Within r²SCAN, LaAu₄InAl₂ in R-3m, rhombohedral is found to have an interband part of Im ε(ω) at a photon energy of 0.5 eV of 58, an interband part of Im ε(ω) at a photon energy of 0.75 eV of 48, an interband part of Im ε(ω) at a photon energy of 1 eV of 38, an interband part of Im ε(ω) at a photon energy of 1.25 eV of 25, an interband part of Im ε(ω) at a photon energy of 1.5 eV of 21 and an interband part of Im ε(ω) at a photon energy of 2 eV of 27.
SrAu₄ZnAl₂ in R-3m, rhombohedral was studied in r²SCAN, where its interband part of Im ε(ω) at a photon energy of 0.5 eV equals 60, its interband part of Im ε(ω) at a photon energy of 0.75 eV equals 64, its interband part of Im ε(ω) at a photon energy of 1 eV equals 41, its interband part of Im ε(ω) at a photon energy of 1.25 eV equals 30, its interband part of Im ε(ω) at a photon energy of 1.5 eV equals 21 and its interband part of Im ε(ω) at a photon energy of 2 eV equals 17.
Ag₆AuSb in P4/mmm, tetragonal was studied in r²SCAN, where its interband part of Im ε(ω) at a photon energy of 0.5 eV equals 77, its interband part of Im ε(ω) at a photon energy of 0.75 eV equals 57, its interband part of Im ε(ω) at a photon energy of 1 eV equals 47, its interband part of Im ε(ω) at a photon energy of 1.25 eV equals 27, its interband part of Im ε(ω) at a photon energy of 1.5 eV equals 19 and its interband part of Im ε(ω) at a photon energy of 2 eV equals 12.
Within r²SCAN, LaMgPd₂Si₂ in P-3m1, trigonal is found to have an interband part of Im ε(ω) at a photon energy of 0.5 eV of 50, an interband part of Im ε(ω) at a photon energy of 0.75 eV of 32, an interband part of Im ε(ω) at a photon energy of 1 eV of 17, an interband part of Im ε(ω) at a photon energy of 1.25 eV of 15, an interband part of Im ε(ω) at a photon energy of 1.5 eV of 13 and an interband part of Im ε(ω) at a photon energy of 2 eV of 7.0.
Y₁₀Si₃Sb₃ in P-62m, hexagonal was studied in r²SCAN, where its interband part of Im ε(ω) at a photon energy of 0.5 eV equals 36, its interband part of Im ε(ω) at a photon energy of 0.75 eV equals 24, its interband part of Im ε(ω) at a photon energy of 1 eV equals 15, its interband part of Im ε(ω) at a photon energy of 1.25 eV equals 11, its interband part of Im ε(ω) at a photon energy of 1.5 eV equals 17 and its interband part of Im ε(ω) at a photon energy of 2 eV equals 15.
Within r²SCAN, TiCu4Zn in F-43m is found to have an interband part of Im ε(ω) at a photon energy of 3 eV of 10 and an interband part of Im ε(ω) at a photon energy of 5 eV of 7.8.
Within r²SCAN, CuAg12Au3 in P4/mmm is found to have an interband part of Im ε(ω) at a photon energy of 3 eV of 3.1 and an interband part of Im ε(ω) at a photon energy of 5 eV of 4.3.
Within r²SCAN+rVV10, Ba₂IrS in P2₁/m, monoclinic is found to have an interband part of Im ε(ω) at a photon energy of 0.5 eV of 27, an interband part of Im ε(ω) at a photon energy of 0.75 eV of 7.6, an interband part of Im ε(ω) at a photon energy of 1 eV of 3.8, an interband part of Im ε(ω) at a photon energy of 1.25 eV of 2.7, an interband part of Im ε(ω) at a photon energy of 1.5 eV of 3.1 and an interband part of Im ε(ω) at a photon energy of 2 eV of 7.8.
Ca₂Au₇Sn in P-4m2, tetragonal was studied in r²SCAN, where its interband part of Im ε(ω) at a photon energy of 3 eV equals 8.2 and its interband part of Im ε(ω) at a photon energy of 5 eV equals 5.5.
Within r²SCAN, InNb₄O₅F in P4/mmm, tetragonal is found to have an interband part of Im ε(ω) at a photon energy of 0.5 eV of 5.1, an interband part of Im ε(ω) at a photon energy of 0.75 eV of 3.1, an interband part of Im ε(ω) at a photon energy of 1 eV of 2.7, an interband part of Im ε(ω) at a photon energy of 1.25 eV of 4.1, an interband part of Im ε(ω) at a photon energy of 1.5 eV of 7.8 and an interband part of Im ε(ω) at a photon energy of 2 eV of 14.
Within r²SCAN, LaGaSn2 in P4/mmm is found to have an interband part of Im ε(ω) at a photon energy of 0.5 eV of 126, an interband part of Im ε(ω) at a photon energy of 0.75 eV of 82, an interband part of Im ε(ω) at a photon energy of 1 eV of 54, an interband part of Im ε(ω) at a photon energy of 1.25 eV of 46, an interband part of Im ε(ω) at a photon energy of 1.5 eV of 36 and an interband part of Im ε(ω) at a photon energy of 2 eV of 22.
Within r²SCAN, In₃Ga₂Sn₂ in C2/m, monoclinic is found to have an interband part of Im ε(ω) at a photon energy of 0.5 eV of 138, an interband part of Im ε(ω) at a photon energy of 0.75 eV of 87, an interband part of Im ε(ω) at a photon energy of 1 eV of 73, an interband part of Im ε(ω) at a photon energy of 1.25 eV of 70, an interband part of Im ε(ω) at a photon energy of 1.5 eV of 58 and an interband part of Im ε(ω) at a photon energy of 2 eV of 27.
Ca₄ScNb₃N₈ in R-3m, rhombohedral was studied in r²SCAN, where its interband part of Im ε(ω) at a photon energy of 0.5 eV equals 5.0, its interband part of Im ε(ω) at a photon energy of 0.75 eV equals 6.8, its interband part of Im ε(ω) at a photon energy of 1 eV equals 2.6, its interband part of Im ε(ω) at a photon energy of 1.25 eV equals 1.2, its interband part of Im ε(ω) at a photon energy of 1.5 eV equals 0.55 and its interband part of Im ε(ω) at a photon energy of 2 eV equals 0.38.
FeRhGa₂ in P4/mmm, tetragonal was studied in r²SCAN, where its interband part of Im ε(ω) at a photon energy of 0.5 eV equals 11, its interband part of Im ε(ω) at a photon energy of 0.75 eV equals 22, its interband part of Im ε(ω) at a photon energy of 1 eV equals 28, its interband part of Im ε(ω) at a photon energy of 1.25 eV equals 38, its interband part of Im ε(ω) at a photon energy of 1.5 eV equals 34 and its interband part of Im ε(ω) at a photon energy of 2 eV equals 21.
Mg2AgAl3 in R-3m was studied in r²SCAN, where its interband part of Im ε(ω) at a photon energy of 3 eV equals 11 and its interband part of Im ε(ω) at a photon energy of 5 eV equals 2.2.
BaMg₂PdZn in P4/mmm, tetragonal was studied in r²SCAN, where its interband part of Im ε(ω) at a photon energy of 3 eV equals 10 and its interband part of Im ε(ω) at a photon energy of 5 eV equals 3.5.
MgRh₂Al₃ in Cmcm, orthorhombic was studied in r²SCAN, where its interband part of Im ε(ω) at a photon energy of 0.5 eV equals 26, its interband part of Im ε(ω) at a photon energy of 0.75 eV equals 11, its interband part of Im ε(ω) at a photon energy of 1 eV equals 6.8, its interband part of Im ε(ω) at a photon energy of 1.25 eV equals 5.4, its interband part of Im ε(ω) at a photon energy of 1.5 eV equals 5.8 and its interband part of Im ε(ω) at a photon energy of 2 eV equals 6.0.
VMoS₄ in P-6m2, hexagonal was studied in r²SCAN+rVV10, where its interband part of Im ε(ω) at a photon energy of 0.5 eV equals 0.14, its interband part of Im ε(ω) at a photon energy of 0.75 eV equals 0.74, its interband part of Im ε(ω) at a photon energy of 1 eV equals 2.2, its interband part of Im ε(ω) at a photon energy of 1.25 eV equals 2.4, its interband part of Im ε(ω) at a photon energy of 1.5 eV equals 3.9 and its interband part of Im ε(ω) at a photon energy of 2 eV equals 7.7.
V₇Cr in I4/mmm, tetragonal was studied in r²SCAN, where its interband part of Im ε(ω) at a photon energy of 3 eV equals 22 and its interband part of Im ε(ω) at a photon energy of 5 eV equals 7.8.
Within r²SCAN, Pt₂GaGe in P2₁/m, monoclinic is found to have an interband part of Im ε(ω) at a photon energy of 0.5 eV of 34, an interband part of Im ε(ω) at a photon energy of 0.75 eV of 22, an interband part of Im ε(ω) at a photon energy of 1 eV of 20, an interband part of Im ε(ω) at a photon energy of 1.25 eV of 21, an interband part of Im ε(ω) at a photon energy of 1.5 eV of 23 and an interband part of Im ε(ω) at a photon energy of 2 eV of 20.
Within r²SCAN, Cu3AsSe2S2 in C2 is found to have an interband part of Im ε(ω) at a photon energy of 0.5 eV of 24, an interband part of Im ε(ω) at a photon energy of 0.75 eV of 21, an interband part of Im ε(ω) at a photon energy of 1 eV of 12, an interband part of Im ε(ω) at a photon energy of 1.25 eV of 7.9, an interband part of Im ε(ω) at a photon energy of 1.5 eV of 5.8 and an interband part of Im ε(ω) at a photon energy of 2 eV of 6.8.
Within r²SCAN, CuAg₂Au in P4mm, tetragonal is found to have an interband part of Im ε(ω) at a photon energy of 0.5 eV of 33, an interband part of Im ε(ω) at a photon energy of 0.75 eV of 20, an interband part of Im ε(ω) at a photon energy of 1 eV of 7.7, an interband part of Im ε(ω) at a photon energy of 1.25 eV of 3.6, an interband part of Im ε(ω) at a photon energy of 1.5 eV of 2.0 and an interband part of Im ε(ω) at a photon energy of 2 eV of 2.1.
Within r²SCAN, Mg₂Ag₇InSb₂ in Cmmm, orthorhombic is found to have an interband part of Im ε(ω) at a photon energy of 3 eV of 13 and an interband part of Im ε(ω) at a photon energy of 5 eV of 4.8.
Within r²SCAN, LaPdZn2Ga in Imm2 is found to have an interband part of Im ε(ω) at a photon energy of 0.5 eV of 81, an interband part of Im ε(ω) at a photon energy of 0.75 eV of 59, an interband part of Im ε(ω) at a photon energy of 1 eV of 43, an interband part of Im ε(ω) at a photon energy of 1.25 eV of 34, an interband part of Im ε(ω) at a photon energy of 1.5 eV of 21 and an interband part of Im ε(ω) at a photon energy of 2 eV of 12.